Computed values

r²SCAN gives Al2Ag3Co2 [C2/m, No. 12] (-0.8% biaxial strain in the (001) plane) a longest Ag–neighbour distance in the first coordination sphere of 3.057 Å and an εzz (z normal to the (001) plane) of 1.347 %.